trigonal silver dicyanamide (#152) (uniaxial [1-100] strain of +2%) was studied in DFT (r2SCAN), where its lowest Γ-point phonon frequency excluding acoustic modes (imaginary reported as negative) equals 11.86 cm-1, its direction-averaged optical dielectric constant equals 3.589 and its direction-averaged n(0) equals 1.895.
monoclinic C$_{18}$H$_{18}$O$_2$S$_2$ (#14) was studied in r2SCAN+rVV10, where its absolute value of the nuclear quadrupole coupling constant of sulfur equals 29.8 MHz and its highest zero-field quadrupole resonance frequency of the S nuclei equals 17.1 MHz.
Within r2SCAN+rVV10, orthorhombic RbNbS$_3$ (#36) is found to have an energy above the hull (EAH) of 15 meV per atom, a cohesive energy (E$_{coh}$) of 4.65 eV per atom and a mass density of 3.42 g/cm3.
Within DFT (r2SCAN), orthorhombic Ca$_2$Ga$_2$O$_5$ (#46) (uniaxial [010] strain of -2.4%) is found to have a median photon energy of the optical transitions of 9.738 eV, a strain energy per atom of 3.996 meV per atom and an applied uniaxial stress (σ > 0 for tension) of -4.221 GPa.
Within DFT (r2SCAN), HfZr2N (R-3m) is found to have a compression modulus of 142 GPa.
Within DFT (r2SCAN), tetragonal FePdAu$_2$ (#123) is found to have a V$_{zz}$(Fe) of 7.35 ×10²¹ V/m², an EFG asymmetry parameter η at the Fe site of 0.00, a V$_{zz}$(Pd) of 1.02 ×10²¹ V/m², an EFG asymmetry parameter η at the Pd site of 0.00, an absolute value of the nuclear quadrupole coupling constant of palladium of 16.3 MHz and a highest zero-field quadrupole resonance frequency of the Pd nuclei of 4.88 MHz.
Within DFT (r2SCAN), RbGaGe (P63/mmc) is found to have a CBM effective mass of 0.26 m_0.
Within DFT (PBEsol), fluorite-type CoSi2 (Fm-3m) (wavelength: 633, thickness: 10) is found to have a b* value of -15, a chroma √(a*² + b*²) of 15, a planar-surface α$_s$ of 43 %, a visible light transmittance of a film 10 nm thick of 50 %, a spectral width of the hyperbolic region of 0.00 eV and a reflectance difference between polarizations at 633 nm of 0 points.
Within HSE06 + SOC, hexagonal WS$_2$ (tungsten disulfide) (#187) is found to have an intrinsic carrier concentration at 900 K of 5.9e+15 cm⁻³.
Within DFT (r2SCAN), tetragonal Ta$_4$Nb$_3$Fe (#123) is found to have a 5d orbital population per Ta atom (occupied states) of 4.0, an E$_F$-referenced center of mass of the occupied Ta 5d partial DOS of -1.88 eV, a 4d orbital population per Nb atom (occupied states) of 4.3, an E$_F$-referenced center of mass of the occupied Nb 4d partial DOS of -1.78 eV, a 3d orbital population per Fe atom (occupied states) of 6.8 and an E$_F$-referenced center of mass of the occupied Fe 3d partial DOS of -2.09 eV.
Within hybrid DFT (HSE06), monoclinic Mg$_2$ZnCdS$_4$ (#8) is found to have a computed electronic band gap of 3.4 eV.
Holes in SrZrO3 (Pnma) was studied in HSE06 + SOC, where its thermopower at 600 K for a doping level of 1e+18 cm⁻³ equals 860 μV K⁻¹, its thermopower at 600 K for a doping level of 1e+19 cm⁻³ equals 661 μV K⁻¹, its thermopower at 600 K for a doping level of 1e+20 cm⁻³ equals 463 μV K⁻¹ and its thermopower at 600 K for a doping level of 1e+21 cm⁻³ equals 266 μV K⁻¹.
Within DFT (r2SCAN), MgCu4Sn-type LaMgNi$_4$ is found to have an ε$_1$ at 633 nm of -9.0 and an imaginary permittivity ε″ at 633 nm of 20.
Fm-3m CaO(100) on R-3m MgCN2(01-12) was studied in r2SCAN+rVV10 with HSE06 band edges, where its valence band offset ΔE$_v$ (positive if lower in the substrate) equals 0.173 eV and its conduction band offset ΔE$_c$ (positive if lower in the substrate) equals 0.459 eV.
hexagonal CuF$_3$ (copper(III) fluoride) (#182) (temp. 600 K) was studied in DFT (r2SCAN), where its phonon thermal conductivity (κ$_{ph}$) equals 7.0 W/mK, its k$_L$ (no isotope scattering) equals 7.1 W/mK, its lattice contribution to the thermal conductivity with 100 nm grains equals 5.5 W/mK, its lattice component of thermal diffusivity equals 1.9 mm²/s, its C$_V$ per unit volume equals 3.75 MJ/(m³ K) and its mode-heat-capacity-weighted average anharmonic linewidth as a percentage of frequency equals 2.5.
tetragonal LiCdPSe$_4$ (#82) was studied in DFT (PBEsol), where its lowest Γ-point phonon frequency excluding acoustic modes (imaginary reported as negative) equals 34.41 cm-1, its direction-averaged optical dielectric constant equals 5.968, its direction-averaged n(0) equals 2.443 and its refractive index difference n$_e$ − n$_o$ equals 0.009.